Simulation summary

| Crystal | Symmetry | Method | Result |
|---|---|---|---|
| TiSc₂N₂ | Immm | HSE06 | unit-cell volume (Z = 2) 128.3 Å³ |
| bismuth monotelluride | F4̄3m | PBE+D3(BJ) | unit-cell volume (Z = 4) 363.0 Å³ |
| calcite-type iron(III) borate | - | r2SCAN | unit-cell volume (hexagonal axes) 267.9 Å³; number of formula units Z 6; volume per atom 8.930 Å³ |
| BeCoB | Ima2 | r2SCAN | unit-cell volume 91.08 Å³; number of atoms in the cell 12 |
| wurtzite cadmium(II) telluride | - | PBE | unit-cell volume 144.6 Å³; number of atoms in the cell 4; volume per atom 36.15 Å³ |
| Ir₂Pb₂O₅ | P4/mmm | MACE-MPA-0 (machine-learned potential) | unit-cell volume 126.0 Å³; number of formula units Z 1 |
| CuSe₂Br | P2₁/c | HSE06+D3 | unit-cell volume (16 atoms) 373.0 Å³; volume per atom 23.31 Å³ |
| BiLa₅Se₄ | I4/m | PET-OMat-S (machine-learned potential) | unit-cell volume 603.6 Å³; number of formula units Z 2; volume per atom 30.18 Å³ |
| zeta′-SnAu₅ | - | LDA | unit-cell volume (hexagonal axes) 318.9 Å³; number of formula units Z 3 |
| NiCo₂Y₂B₆ | Cmmm | r2SCAN | unit-cell volume (Z = 2) 228.1 Å³; volume per atom 10.37 Å³ |
| CuAuIn | Imma | SCAN | unit-cell volume 203.6 Å³; number of formula units Z 4 |
| ZrAgSi2 | P4/nmm | PET-OMat-S (machine-learned potential) | unit-cell volume 136.8 Å³; number of atoms in the cell 8 |
| Sc2GaN3 | Immm | MACE-MPA-0 (machine-learned potential) | unit-cell volume 130.3 Å³; number of atoms in the cell 12 |
| Rh₄SiP | R3̄m | optB88-vdW | unit-cell volume (hexagonal axes, 18 atoms) 262.0 Å³; volume per atom 14.56 Å³ |
| rutile germanium(IV) oxide | P4₂/mnm | r2SCAN+D3(BJ) | unit-cell volume 55.44 Å³; number of formula units Z 2 |
| tin(IV) oxide | Fd3̄m | MACE-MPA-0+D3(BJ) (machine-learned potential) | unit-cell volume 715.7 Å³; number of formula units Z 8 |